DFT results

Task: estimate the r²SCAN+rVV10 result for Tl2S3 (space group R-3m).
Answer: shear modulus 17 GPa and Young's modulus 45 GPa

Q: What does r2SCAN meta-GGA give for PaYBa₂O₆ (space group C2/m)?
A: The shear modulus is 54.7 GPa, the Young's modulus is 143 GPa, the Poisson ratio is 0.31, the density is 6.85 g/cm³, the hydrostatic bulk modulus is 124 GPa and the universal anisotropy index is 0.17.

Q: What does r2SCAN meta-GGA give for YWB4 (space group Pbam)?
A: The shear modulus is 206 GPa, the Young's modulus is 475 GPa, the Poisson ratio is 0.15, the density is 8.25 g/cm³, the hydrostatic bulk modulus is 229 GPa and the universal anisotropy index is 0.03.

Q: What does r2SCAN meta-GGA give for Ti5Si (space group R32)?
A: The shear modulus is 51.8 GPa, the Young's modulus is 137 GPa, the Poisson ratio is 0.32, the density is 4.58 g/cm³, the hydrostatic bulk modulus is 128 GPa and the universal anisotropy index is 2.0.

Task: estimate the r2SCAN meta-GGA result for RhRu₂ (space group C2/m).
Answer: shear modulus 166 GPa, Young's modulus 424 GPa, Poisson ratio 0.28, density 12.5 g/cm³, hydrostatic bulk modulus 319 GPa and universal anisotropy index 0.19

Task: estimate the r2SCAN meta-GGA result for Fe₈Ta₃Ti (space group R3m).
Answer: shear modulus 102 GPa, Young's modulus 258 GPa, Poisson ratio 0.26, density 10.8 g/cm³, hydrostatic bulk modulus 183 GPa and universal anisotropy index 0.17

Task: estimate the r²SCAN+U result for Mn₂Sr₃O₈ (space group R3̄m).
Answer: shear modulus 40.1 GPa, Young's modulus 105 GPa, Poisson ratio 0.31, density 4.66 g/cm³, hydrostatic bulk modulus 89.4 GPa and universal anisotropy index 0.30

Task: estimate the r2SCAN meta-GGA result for Cu₂CaF₈ (space group I422).
Answer: shear modulus 6.5 GPa, Young's modulus 18.6 GPa, Poisson ratio 0.42, density 3.66 g/cm³, hydrostatic bulk modulus 38.4 GPa and universal anisotropy index 19